First-principles data

crystal & symmetry & system & method & remark & result & measured \\
\hline
Ti$_6$ZnBi$_2$ & P$\bar{6}$2m & with the lattice vectors of Zr$_6$ZnBi$_2$ & PBEsol+DMFT & - & electronic specific heat coefficient C$_{el}$/T 28.719 mJ/(mol K²) & - \\
La$_2$Cr$_2$CSi$_2$ & I4/mmm & - & PBEsol+DMFT & - & electronic specific heat coefficient C$_{el}$/T 17.703 mJ/(mol K²) & - \\
Y$_2$Ni$_3$Al$_9$ & Cmcm & - & DFT (r2SCAN) & - & distance to the convex hull 13 meV/atom; crystal binding energy relative to isolated atoms 4.48 eV atom⁻¹; DOS(E$_F$) 0.48 per eV per atom; bare Sommerfeld coefficient 15.8 mJ/(mol K²); calculated density 4.51 g/cm³ & - \\
Y$_6$PdAs$_2$Se$_3$ & C2/m & - & DFT (r2SCAN) & - & distance to the convex hull 39 meV/atom; crystal binding energy relative to isolated atoms 5.29 eV atom⁻¹; DOS(E$_F$) 0.49 per eV per atom; bare Sommerfeld coefficient 13.9 mJ/(mol K²); calculated density 5.83 g/cm³ & - \\
CaCuZn & Pmma & - & DFT (r2SCAN) & - & distance to the convex hull 45 meV/atom; crystal binding energy relative to isolated atoms 2.66 eV atom⁻¹; DOS(E$_F$) 0.50 per eV per atom; bare Sommerfeld coefficient 3.51 mJ/(mol K²); calculated density 4.55 g/cm³ & - \\
VFeGa & - & (110) slab, ca. 10 Å thick & PBEsol+DMFT & - & electronic specific heat coefficient C$_{el}$/T 9.438 mJ/(mol K²) & - \\
hcp Ag & - & - & DFT (r2SCAN) & - & C$_{el}$ 0.2 J/(mol K) & - \\
Cu$_2$ZnSe$_3$ & Cc & - & DFT (r2SCAN) & - & distance to the convex hull 44 meV/atom; crystal binding energy relative to isolated atoms 3.18 eV atom⁻¹; DOS(E$_F$) 0.66 per eV per atom; bare Sommerfeld coefficient 9.36 mJ/(mol K²); calculated density 5.66 g/cm³ & - \\
Ti$_3$MoAlCo & Amm2 & - & PBEsol+DMFT & - & electronic specific heat coefficient C$_{el}$/T 11.070 mJ/(mol K²) & - \\
Ba$_2$Zn$_4$InGa$_3$ & P$\bar{4}$m2 & - & DFT (r2SCAN) & - & distance to the convex hull 43 meV/atom; crystal binding energy relative to isolated atoms 2.47 eV atom⁻¹; DOS(E$_F$) 0.44 per eV per atom; bare Sommerfeld coefficient 10.3 mJ/(mol K²); calculated density 6.27 g/cm³ & - \\
CaThRh$_4$ & F$\bar{4}$3m & - & DFT (r2SCAN) & - & distance to the convex hull 0.0 meV/atom; crystal binding energy relative to isolated atoms 5.64 eV atom⁻¹; DOS(E$_F$) 0.51 per eV per atom; bare Sommerfeld coefficient 7.26 mJ/(mol K²); calculated density 10.52 g/cm³; ΔE$_f$ with SOC -0.681 eV atom⁻¹ & - \\
Hf$_2$FeGe & Cmcm & - & PBEsol+DMFT & - & electronic specific heat coefficient C$_{el}$/T 9.252 mJ/(mol K²) & - \\
PdNi2Al & P4/mmm & -1.5% uniaxial strain along [001] & PBEsol+DMFT & - & electronic specific heat coefficient C$_{el}$/T 21.756 mJ/(mol K²) & - \\
Er$_5$Pt$_2$Bi & I4/mcm & - & DFT (r2SCAN) & 4f levels left out & distance to the convex hull 14 meV/atom; DOS(E$_F$) 0.73 per eV per atom; bare Sommerfeld coefficient 13.84 mJ/(mol K²); calculated density 11.85 g/cm³; ΔE$_f$ with SOC -1.051 eV atom⁻¹ & - \\
Hf$_3$Ti$_4$ & P6$_3$/m & - & DFT (r2SCAN) & - & distance to the convex hull 50 meV/atom; crystal binding energy relative to isolated atoms 5.37 eV atom⁻¹; DOS(E$_F$) 0.89 per eV per atom; bare Sommerfeld coefficient 14.63 mJ/(mol K²); calculated density 8.85 g/cm³; ΔE$_f$ with SOC 0.032 eV atom⁻¹ & - \\
wolframite-type NiWO$_4$ & - & - & r²SCAN+U, quasi-harmonic to first order, at constant pressure, with the electrons' part, if any & - & C$_p$(300 K) from r2SCAN+U 111.0 J/(mol K) & heat capacity 121.6 J/(mol K) (298 K) \\
Ag$_3$VSe$_4$ & P$\bar{4}$3m & - & r²SCAN+rVV10 & - & isochoric molar heat capacity at 50 K 79.2 J/(mol K); isochoric molar heat capacity at 100 K 136.8 J/(mol K); isochoric molar heat capacity at 200 K 177.6 J/(mol K); isochoric molar heat capacity at 298 K 188.8 J/(mol K); isochoric molar heat capacity at 600 K 196.8 J/(mol K); isochoric molar heat capacity at 1000 K 198.4 J/(mol K) & - \\
Ni$_2$Ir & C2/m & - & DFT (r2SCAN) & - & distance to the convex hull 59 meV/atom; crystal binding energy relative to isolated atoms 5.43 eV atom⁻¹; DOS(E$_F$) 1.16 per eV per atom; bare Sommerfeld coefficient 8.22 mJ/(mol K²); calculated density 14.29 g/cm³; ΔE$_f$ with SOC 0.033 eV atom⁻¹ & - \\
AgVAsO$_6$ & C2/c & - & DFT (r2SCAN) & - & lattice vibrational entropy at 50 K 11.7 J/(mol K); lattice vibrational entropy at 100 K 39.6 J/(mol K); lattice vibrational entropy at 200 K 102.6 J/(mol K); lattice vibrational entropy at 298 K 160.2 J/(mol K); lattice vibrational entropy at 600 K 290.7 J/(mol K); lattice vibrational entropy at 1000 K 399.6 J/(mol K) & - \\
Ni$_3$Al$_2$Si & Cmmm & - & DFT (r2SCAN) & - & distance to the convex hull 89 meV/atom; crystal binding energy relative to isolated atoms 4.83 eV atom⁻¹; DOS(E$_F$) 0.35 per eV per atom; bare Sommerfeld coefficient 4.98 mJ/(mol K²); calculated density 6.23 g/cm³ & - \\
MgTiIr2 & Fm-3m & - & DFT-PBEsol & - & lowest q = 0 optical phonon frequency ν$_{opt}$ (minus sign if imaginary) 168.1 cm⁻¹; α$_V$/3 (300 K) 7.233 ppm/K; Grüneisen constant γ at 300 K 1.813; Cp (300 K) 91.04 J/(mol K); entropy at 298.15 K 112.36 J/(mol K) & - \\
MgCuSn & F-43m & - & DFT (r2SCAN) & - & isochoric molar heat capacity at 50 K 22.2 J/(mol K); isochoric molar heat capacity at 100 K 49.2 J/(mol K); isochoric molar heat capacity at 200 K 66.6 J/(mol K); isochoric molar heat capacity at 298 K 70.8 J/(mol K); isochoric molar heat capacity at 600 K 73.8 J/(mol K); isochoric molar heat capacity at 1000 K 74.4 J/(mol K) & - \\
RhIrPt & P3m1 & - & DFT (r2SCAN) & - & distance to the convex hull 45 meV/atom; crystal binding energy relative to isolated atoms 6.07 eV atom⁻¹; DOS(E$_F$) 1.31 per eV per atom; bare Sommerfeld coefficient 9.24 mJ/(mol K²); calculated density 18.83 g/cm³; ΔE$_f$ with SOC 0.005 eV atom⁻¹ & - \\
BaV$_4$O$_6$ & P4/mmm & - & PBEsol+DMFT & - & electronic specific heat coefficient C$_{el}$/T 35.46 mJ/(mol K²) & - \\
Ca$_5$Ag & Pnma & - & DFT (r2SCAN) & - & distance to the convex hull 5 meV/atom; crystal binding energy relative to isolated atoms 2.33 eV atom⁻¹; DOS(E$_F$) 0.99 per eV per atom; bare Sommerfeld coefficient 13.98 mJ/(mol K²); calculated density 2.27 g/cm³ & - \\
amorphous As26Ge21Te43Se10 & - & - & r²SCAN+rVV10 & a learned potential made the glass & vibrational entropy at 300 K 5.28 k_B per atom; zero-point energy 23.3 meV/atom & - \\
CaHgSn & P63/mmc & - & DFT (r2SCAN) & - & distance to the convex hull 75 meV/atom; crystal binding energy relative to isolated atoms 2.46 eV atom⁻¹; DOS(E$_F$) 0.17 per eV per atom; bare Sommerfeld coefficient 1.20 mJ/(mol K²); calculated density 7.23 g/cm³; ΔE$_f$ with SOC -0.563 eV atom⁻¹ & - \\
MgZnBi & C2/m & - & r²SCAN+rVV10 & - & distance to the convex hull 131 meV/atom; crystal binding energy relative to isolated atoms 2.06 eV atom⁻¹; DOS(E$_F$) 0.19 per eV per atom; bare Sommerfeld coefficient 1.35 mJ/(mol K²); calculated density 6.65 g/cm³; ΔE$_f$ with SOC -0.023 eV atom⁻¹ & - \\
NiHfF$_6$ & R$\bar{3}$ & - & harmonic phonons (r²SCAN, with PBEsol+U's Born charges) & - & edge wavenumber ratio ν$_{high}$/ν$_{low}$ for the first gap in the r2SCAN lattice vibration spectrum (1 in the absence of a gap) 1.37; zero-point energy (ZPE) calculated with r2SCAN 51.4 meV/atom; r²SCAN-calculated S$_{vib}$ at 298 K 201.6 J/(mol K); isochoric heat capacity at 298 K from r2SCAN harmonic lattice dynamics 167.2 J/(mol K) & - \\
Ti$_6$O & Cmmm & - & PBEsol+DMFT & - & electronic specific heat coefficient C$_{el}$/T 17.206 mJ/(mol K²) & - \\
Tl3Cr2UTe6 & C2/m & - & r²SCAN+rVV10 & - & distance to the convex hull 29 meV/atom; crystal binding energy relative to isolated atoms 3.50 eV atom⁻¹; DOS(E$_F$) 0.26 per eV per atom; bare Sommerfeld coefficient 7.2 mJ/(mol K²); calculated density 7.79 g/cm³; ΔE$_f$ with SOC -0.503 eV atom⁻¹ & - \\
SrCo$_2$GeP & Cm & - & PBEsol+DMFT & - & electronic specific heat coefficient C$_{el}$/T 18.480 mJ/(mol K²) & - \\